Calculated properties

PBE predicts that GaAlSbAs (I2$_1$2$_1$2$_1$, no. 24) has a unit cell volume of 426.5 Å³ and a number of atoms in the cell of 16.
PET-OMat-S (machine-learned potential) predicts that NdNi2Ge2 (I4/mmm) has a unit cell volume of 169.3 Å³ and a number of formula units Z of 2.